Computed values

Compound; Symmetry; Method; Result
Ga2Al2P3Bi; P3m1, #156; DFT-PBEsol; "volume of the conventional unit cell 181.5 Å³; number of atoms in the cell 8"
Ti2LaKO6; Fm-3m, #225; DFT (r2SCAN); volume of the conventional unit cell (Z = 4) 475.0 Å³
Ti4VZr3Si8; Pmm2, #25; DFT-PBE; "volume of the conventional unit cell 255.4 Å³; number of atoms in the cell 16"
MgCd5STe5; Pmm2, #25; DFT (r2SCAN); "volume of the conventional unit cell 398.1 Å³; number of formula units Z 1; volume per atom 33.17 Å³"